Computed values

formula & space group & case & functional & remark & calculated largest energy gap near the Fermi level [eV] & calculated HOMO-LUMO gap [eV] \\
\hline
Li$_2$InGaS$_4$ & I$\bar{4}$ & Pb$_\text{Ga}$, sublattice concentration 1/4 & r²SCAN+rVV10 & doubtful: the moment doesn't fit the electron count, so bands are partly filled on this k-mesh & 1.059 & 0.000 \\